According to r2SCAN, TlBaAg₂Cu₂Se₄ (space group Cmm2, No. 35) has a volume of the unit cell (Z = 2) of 463.0 Å³ and a volume per atom of 23.15 Å³.
According to r2SCAN, YThCo₄B₄ (space group P4/mmm, No. 123) has a unit-cell volume (Z = 1) of 121.7 Å³.
At the PBEsol level, ScCuS₂ (space group P4̄2₁m, No. 113) shows a unit cell volume of 136.5 Å³ and a number of atoms in the cell of 8.
At the PBEsol level, rubidium hexafluoroarsenate (space group R3̄, No. 148) shows a unit cell volume (hexagonal axes, 24 atoms) of 369.8 Å³.
At the PBEsol level, Ag₂NiAu (space group P4/mmm, No. 123) shows a unit-cell volume (4 atoms) of 60.46 Å³.
At the r2SCAN level, TaV5Nb (space group P-1) shows a cell volume V of 205.9 Å³, a number of atoms in the cell of 14 and a volume per atom of 14.71 Å³.
At the r2SCAN+rVV10 level, LiSbTe2 (space group R-3m) shows a conventional cell volume (hexagonal axes) of 337.0 Å³ and a number of atoms in the cell of 12.
At the PBEsol level, Pb₂Hg₃SSe₄ (space group R3m, No. 160) (remark: doubtful: the cells may differ in a second way, such as a distortion that only some of them made, so their differences needn't come from the stated change) shows a unit-cell volume (hexagonal axes) of 857.9 Å³ and a number of formula units Z of 3.
According to MACE-MPA-0 (machine-learned potential), Ag₄Au₄Ge (space group I4/mmm, No. 139) has a unit-cell volume (18 atoms) of 324.7 Å³.
At the PET-OMAD-S (machine-learned potential) level, ZrAl₂Ga (space group I4/mmm, No. 139) shows a conventional cell volume (Z = 2) of 137.7 Å³ and a volume per atom of 17.21 Å³.
At the r2SCAN level, Y₂In₄O₉ (space group Cm, No. 8) shows a cell volume (30 atoms) of 385.0 Å³.
According to BLYP, Ti5Pd (space group P4/mmm) (remark: doubtful: it relaxed to a cell whose proportions differ from the given one's by over 8%) has a cell volume V of 103.9 Å³ and a number of atoms in the cell of 6.
At the PET-OMat-S (machine-learned potential) level, Cd3STe2 (space group P3m1) shows a unit cell volume (Z = 1) of 196.7 Å³.
According to PBEsol, Sc₂SbSe (space group R3̄m, No. 166) has a conventional cell volume (hexagonal axes, 12 atoms) of 263.4 Å³.
According to BLYP, CsCl-type thallium(I) iodide has a volume of the conventional unit cell of 88.34 Å³ and a number of formula units Z of 1.
At the rev-vdW-DF2 level, SrZn₂P₂ (space group P3̄m1, No. 164) shows a unit-cell volume of 103.7 Å³ and a number of formula units Z of 1.
At the r2SCAN+rVV10 level, CdInF₃ (space group C2/m, No. 12) shows a unit cell volume (20 atoms) of 326.4 Å³.
At the r2SCAN level, TiV₂TaC₄ (space group R3m, No. 160) shows a volume of the conventional unit cell (hexagonal axes, Z = 3) of 234.9 Å³.
According to r2SCAN, Er₅Pd₂Te (space group I4/mcm, No. 140) has a unit cell volume of 789.1 Å³ and a number of formula units Z of 4.
At the r2SCAN+D3(BJ) level, antimony sulfochloride (space group P3m1, No. 156) shows a unit cell volume (3 atoms) of 78.92 Å³ and a volume per atom of 26.31 Å³.
According to PBEsol, NiAs2 (space group C2/c) has a unit cell volume of 204.7 Å³, a number of formula units Z of 4 and a volume per atom of 17.06 Å³.
At the r2SCAN+rVV10 level, TaAsSe (space group Immm, No. 71) shows a volume of the unit cell (12 atoms) of 224.3 Å³.
At the r2SCAN level, ZrNiSi (space group Pnma, No. 62) shows a volume of the unit cell of 178.2 Å³, a number of atoms in the cell of 12 and a volume per atom of 14.85 Å³.
According to revPBE, Ni₂CuSn (space group F4̄3m, No. 216) has a volume of the conventional unit cell (Z = 4) of 220.2 Å³.